{"formula": "La2Cu3Ga4Ge", "sg": "P-4m2", "xc": "r2SCAN", "absorption cross section per unit volume of a small sphere in water from 400 to 700 nm [μm²/μm³]": 15, "absorption cross section per unit volume of a small sphere in water from 700 to 1350 nm [μm²/μm³]": 5.6}